First-principles data

Within MACE-MPA-0 (machine-learned potential), Co3PdGeSi3 (R3) is found to have a conventional cell volume (hexagonal axes, 24 atoms) of 286.4 Å³ and a volume per atom of 11.93 Å³.
Within DFT (PBEsol), In3Al (Cmmm) is found to have a conventional cell volume (8 atoms) of 187.9 Å³ and a volume per atom of 23.49 Å³.
ThAs2 (I4/mmm) was studied in r2SCAN+rVV10, where its conventional cell volume equals 286.7 Å³ and its number of formula units Z equals 4.
Within DFT (PBEsol), rock-salt ScN (#225) is found to have a conventional cell volume of 89.47 Å³ and a number of atoms in the cell of 8.
the rubidium lithium mercury fluoride RbLiHgF4 (#11) was studied in r2SCAN meta-GGA, where its conventional cell volume (Z = 2) equals 216.6 Å³.
Within r2SCAN meta-GGA, ThIr3 intermetallic (#221) is found to have a conventional cell volume (Z = 1) of 70.56 Å³.
Within r2SCAN meta-GGA, YCu2 intermetallic (#191) is found to have a conventional cell volume (3 atoms) of 54.57 Å³.
Within PET-OMat-S (machine-learned potential), CdNiSi2O6 (#15) is found to have a conventional cell volume (Z = 4) of 461.1 Å³.
Pd2AuIn2 intermetallic (#156) was studied in WC, where its conventional cell volume equals 94.80 Å³ and its number of formula units Z equals 1.
the calcium nickel silicide CaNiSi3 (#65) was studied in r2SCAN meta-GGA, where its conventional cell volume equals 333.4 Å³ and its number of atoms in the cell equals 20.
Within r2SCAN meta-GGA, TiRu2AgAl2 intermetallic (#65) is found to have a conventional cell volume (Z = 2) of 172.1 Å³.
Within PET-OMat-S (machine-learned potential), HfAlGe (Cmcm) is found to have a conventional cell volume of 216.6 Å³ and a number of formula units Z of 4.
Ti4Pd4Cu4Ga2AlIn (#121) was studied in DFT (PBEsol), where its conventional cell volume equals 460.0 Å³ and its number of atoms in the cell equals 32.
Sn4SiC3 (#187) was studied in rev-vdW-DF2, where its conventional cell volume equals 163.3 Å³ and its number of atoms in the cell equals 8.
Y3IrSn3 intermetallic (#12) was studied in r2SCAN meta-GGA, where its conventional cell volume (28 atoms) equals 700.3 Å³ and its volume per atom equals 25.01 Å³.
Within GFN1-xTB (tight binding), wurtzite AlP is found to have a conventional cell volume of 86.01 Å³ and a number of atoms in the cell of 4.
tetragonal perovskite BaTiO3 was studied in SevenNet-0+D3(BJ) (machine-learned potential), where its conventional cell volume (5 atoms) equals 65.56 Å³.
K2HSBr (#11) was studied in DFT (PBEsol), where its conventional cell volume (Z = 2) equals 274.8 Å³.
Within r2SCAN meta-GGA, the iron nickel silicide FeNiSi (#62) is found to have a conventional cell volume (12 atoms) of 136.7 Å³.
Within PET-MAD-S 1.6+D3(BJ) (machine-learned potential), Hf4Se5S3 (#6) is found to have a conventional cell volume of 292.3 Å³ and a number of atoms in the cell of 12.
Cd5ZnSeS3Te2 (#8) was studied in Stillinger-Weber (force field), where its conventional cell volume equals 654.7 Å³ and its number of formula units Z equals 2.
Y3Cu3Ga8 (C2/m) was studied in r2SCAN meta-GGA, where its conventional cell volume (Z = 2) equals 490.3 Å³ and its volume per atom equals 17.51 Å³.
LaCu2BiO2Te2 (#35) was studied in DFT (PBEsol), where its conventional cell volume (48 atoms) equals 926.2 Å³ and its volume per atom equals 19.30 Å³.
Within PBE+D3, CsCl-type LaAg (Pm-3m) is found to have a conventional cell volume (Z = 1) of 54.66 Å³.
IrOS (P3m1) was studied in vdW-DF, where its conventional cell volume equals 47.09 Å³ and its number of atoms in the cell equals 3.
Within r2SCAN meta-GGA, InSbF6 (#12) is found to have a conventional cell volume (Z = 2) of 287.2 Å³.
the ruthenium nickel germanide RuNi2Ge (#225) was studied in DFT (PBE), where its conventional cell volume (Z = 4) equals 200.0 Å³.
Within HSE06 hybrid DFT, CuAg2VS3Se (#8) is found to have a conventional cell volume of 408.5 Å³ and a number of atoms in the cell of 16.
Within DFT-LDA, Mo2SSe3 (#156) is found to have a conventional cell volume of 113.0 Å³ and a number of formula units Z of 1.
Mg2AsCl (#160) was studied in PW91, where its conventional cell volume (hexagonal axes) equals 327.9 Å³ and its number of atoms in the cell equals 12.
Within r2SCAN+rVV10, FeTeBr7 (#1) is found to have a conventional cell volume of 588.8 Å³ and a number of formula units Z of 2.
HoAu2In intermetallic (#225) was studied in r2SCAN meta-GGA (remark: doubtful: the cell isn't fully relaxed), where its conventional cell volume equals 338.9 Å³ and its number of formula units Z equals 4.